## Pb2ZrRuO6 (Fm-3m)
DFT (PBEsol) results
remark: another spin order may be lower
magnetic moment per formula unit: 2.00 μB

## CsVOF4 (P4)
r²SCAN+rVV10 results
net moment m per formula unit: 0.00 μB

## Bi3TeI (R3m)
vdW-DF-cx results
total magnetic moment: 0.00 μB per formula unit

## ZrMnIn3 (P2/m)
DFT (PBEsol) results
remark: not the ground state
total magnetic moment: 3.41 μB per formula unit

## Cs2Ba(TeO3)2 (R-3m)
r²SCAN+rVV10 results
total magnetic moment: 0.00 μB per formula unit

## Li3AlF6 (R-3)
r2SCAN meta-GGA results
magnetic moment: 0.00 μB/formula unit

## KFe3F10 (Pma2)
r2SCAN meta-GGA results
magnetic moment per formula unit: 0.00 μB

## Fe3Se4 (Fd-3m)
r2SCAN meta-GGA results
remark: not the ground state
net magnetic moment: 9.86 μB per formula unit

## KBa3PbBi (Pmc21)
r²SCAN+rVV10 results
total spin moment: 0.00 μB per formula unit

## Ti4ZnN2 (P63/mmc)
r2SCAN meta-GGA results
remark: the magnetic order is undecided
magnetic moment: 0.68 μB/formula unit

## MnCo2Pd (P4mm)
r2SCAN meta-GGA results
remark: another spin order may be lower
magnetic moment: 7.92 μB per formula unit

## LuO(OH) (Pnma)
r2SCAN meta-GGA results
net moment m per formula unit: 0.00 μB

## Co3Ga (Cmcm)
DFT (PBEsol) results
remark: another spin order may be lower
magnetic moment: 3.32 μB per formula unit

## Ba2MnTeO6 (Fm-3m)
r²SCAN+U results
total spin moment: 0.00 μB per formula unit

## Sr3MnTi2O9 (P-3m1)
r2SCAN meta-GGA results
magnetic moment per formula unit: 0.00 μB

## Ru2AlSi2 (P4/mmm)
r2SCAN meta-GGA results
magnetic moment per formula unit: 0.00 μB